AMSET without the carriers' screening of phonons (r2SCAN's bands fitted to HSE06's, with spin-orbit coupling) gives CsInSb2As2 [C222_1, No. 20] (temperature: 600, bands: hse06, carriers: electrons, doping: 19) an AMSET-predicted Seebeck coefficient α at 600 K for 10¹⁹ cm⁻³ electron doping of -430 uV/K, a maximum n-type power factor at 600 K (AMSET) of 20.6 μW/(cm K²), an AMSET-calculated best-axis power factor (PF) at 600 K, maximized over electron concentration of 29.7 μW/(cm K²), an n-type power factor anisotropy at 600 K (AMSET, best-axis peak over worst-axis value at the same doping) of 2.2 and a ZT at optimal n-type doping (T = 600 K, assumed κ_L) of 0.82.